First-principles data

According to r2SCAN, tetragonal GaPtRuTi in I-4m2, no. 119 has a G-modulus of 98.0 GPa, a Young's modulus of 257 GPa, a Poisson ratio (ν) of 0.31, a ρ_calc of 11.9 g/cm^3, a bulk modulus B of 224 GPa and a universal anisotropic index of 0.45.
At the r2SCAN level, pyrite-type OsS2 shows a G-modulus of 152 GPa and a Young's modulus of 366 GPa.
At the r2SCAN level, cubic Ni6Tm3Si2 in Im-3m, no. 229 shows a G-modulus of 80.2 GPa, a Young's modulus of 201 GPa, a Poisson ratio (ν) of 0.26, a ρ_calc of 9.47 g/cm^3, a bulk modulus B of 137 GPa and a universal anisotropic index of 0.24.
According to r2SCAN, tetragonal Ag3NiSc4 in P4/mmm, no. 123 has a G-modulus of 33.7 GPa, a Young's modulus of 90.3 GPa, a Poisson ratio (ν) of 0.34, a ρ_calc of 6.21 g/cm^3, a bulk modulus B of 94.7 GPa and a universal anisotropic index of 0.63.
According to r2SCAN, trigonal IrCo3Mn2 in P-3m1, no. 164 has a G-modulus of 117 GPa and a Young's modulus of 295 GPa.
According to r2SCAN+U, β-NiB4O7 has a G-modulus of 148 GPa, a Young's modulus of 368 GPa, a Poisson ratio (ν) of 0.24, a ρ_calc of 3.97 g/cm^3, a bulk modulus B of 232 GPa and a universal anisotropic index of 0.17.
At the r2SCAN level, NbIr2Pt in P4/mmm shows a G-modulus of 176 GPa, a Young's modulus of 445 GPa, a Poisson ratio (ν) of 0.27, a ρ_calc of 18.5 g/cm^3, a bulk modulus B of 317 GPa and a universal anisotropic index of 0.19.
According to r2SCAN, LaAgGa2Al4 in P4/mmm has a G-modulus of 44.4 GPa, a Young's modulus of 113 GPa, a Poisson ratio (ν) of 0.27, a ρ_calc of 5.23 g/cm^3, a bulk modulus B of 81.9 GPa and a universal anisotropic index of 0.44.